Calculated properties

1. Cd1 Cl4 Co1 (C2/m): HSE06 theoretical band gap of the monolayer 4.41 eV